Computed values

Y2MnGaC (P4/mmm) by DFT (r2SCAN) → total spin moment 0.00 μB/formula unit
B1 sodium bromide by r2SCAN+rVV10 → total spin moment 0.00 μB/formula unit
tetragonal Li2SrUF8 (#82) by r2SCAN+U → total spin moment 2.00 μB/formula unit
tetragonal Fe4CoAl5 (#83) by DFT (r2SCAN) → total spin moment 0.00 μB/formula unit
tetragonal YPb2 (#141) by DFT (r2SCAN) → total spin moment 0.00 μB/formula unit
monoclinic Pr2ScPt2 (#12) by DFT (r2SCAN) (remark: 4f moments left out) → total spin moment 0.34 μB/formula unit
tetragonal Ba4Zn2O (#123) by DFT (r2SCAN) → total spin moment 0.00 μB/formula unit
monoclinic Ti2RuFeO6 (#8) by HSEsol (remark: another spin order may be lower) → total spin moment 4.00 μB/formula unit
hexagonal BaAuBi (#194) by r2SCAN+rVV10 → total spin moment 0.00 μB/formula unit
trigonal Ti35N36 (#162) by DFT (r2SCAN) → total spin moment 0.00 μB/formula unit
hexagonal Fe3PbGe2 (#187) by BEEF-vdW (remark: another spin order may be lower) → total spin moment 6.64 μB/formula unit
tetragonal RuNi2Ga (#123) by hybrid DFT (HSE06) (remark: doubtful; another spin order may be lower) → total spin moment 2.75 μB/formula unit
alpha-Hg2MoO4 (C2/c) by r2SCAN+rVV10 → total spin moment 0.00 μB/formula unit
cubic Co20In3B6 (#225) by DFT-PBE (remark: another spin order may be lower) → total spin moment 19.08 μB/formula unit
cubic ErReNi4 (#216) by DFT-PBEsol (remark: doubtful; another spin order may be lower) → total spin moment 1.05 μB/formula unit
filled skutterudite PrRu4P12 by MS2 (remark: 4f moments left out) → total spin moment 0.00 μB/formula unit
tetragonal TbPd2P2 (#139) by DFT (r2SCAN) (remark: 4f moments left out) → total spin moment 0.00 μB/formula unit
rhombohedral Cu2NiCo3S8 (#160) by DFT (r2SCAN) → total spin moment 0.00 μB/formula unit
trigonal KAlCr2O8 (#164) by DFT (r2SCAN) → total spin moment 0.00 μB/formula unit
monoclinic Fe2Pt (#12) by BEEF-vdW → total spin moment 5.94 μB/formula unit
orthorhombic NiSn2 (#64) by DFT (r2SCAN) → total spin moment 0.00 μB/formula unit
tetragonal VBAsO (#129) by DFT (r2SCAN) → total spin moment 0.00 μB/formula unit
orthorhombic Be7BP3 (#38) by r2SCAN+rVV10 → total spin moment 0.00 μB/formula unit
tetragonal CaAuN (#131) by DFT (r2SCAN) → total spin moment 0.00 μB/formula unit
monoclinic Tl5PuSe4 (#12) by r2SCAN+rVV10 → total spin moment 0.00 μB/formula unit
orthorhombic WCo3 (#59) by hybrid DFT (HSE06) (remark: other calculations of this phase find no net moment) → total spin moment 3.64 μB/formula unit
D03 trimanganese silicide by DFT (r2SCAN) → total spin moment 7.07 μB/formula unit
orthorhombic Nb2O3BrCl3 (#33) by DFT (r2SCAN) → total spin moment 0.00 μB/formula unit
orthorhombic neodymium ferrite (#62) by HSEsol (remark: in its own antiferromagnetic order; 4f moments left out) → total spin moment 0.00 μB/formula unit
Co2Pd2SiGe (Pm) by DFT-PBE (remark: another spin order may be lower) → total spin moment 1.14 μB/formula unit
Mn3IrAl3Sn (P-6m2) by DFT-PBE (remark: another spin order may be lower) → total spin moment 5.56 μB/formula unit
trigonal TiFe5 (#164) by DFT (r2SCAN) → total spin moment 10.53 μB/formula unit